First-principles data

## trigonal PtCo$_{4}$Pd (P3m1, #156), in the FeCo$_{4}$Pd lattice
PBEsol+DMFT results
γ: 91.26 mJ/(mol K²)

## Pr2NiGa12 (P4/nbm)
r2SCAN results
hull distance: 0.0 meV per atom
N(E$_{F}$): 0.23 per eV per atom
unrenormalized Sommerfeld coefficient γ$_{0}$: 8.2 mJ/(mol K²)
density ρ: 7.00 g cm⁻³

## cubic CmPd$_{3}$ (Pm$\bar{3}$m, #221)
r2SCAN results
hull distance: 0.0 meV per atom
crystal binding energy relative to isolated atoms: 4.85 eV/atom
N(E$_{F}$): 0.25 per eV per atom
unrenormalized Sommerfeld coefficient γ$_{0}$: 0.71 ×10⁻⁴ k_B/K per atom
density ρ: 13.26 g cm⁻³
M$_{tot}$: 0.00 μB per formula unit

## CuAu5Si (P4/mmm)
r2SCAN results
hull distance: 50 meV per atom
crystal binding energy relative to isolated atoms: 3.65 eV/atom
N(E$_{F}$): 0.33 per eV per atom
unrenormalized Sommerfeld coefficient γ$_{0}$: 5.46 mJ/(mol K²)
density ρ: 15.13 g cm⁻³
energy of formation including the spin-orbit interaction: 0.009 eV/atom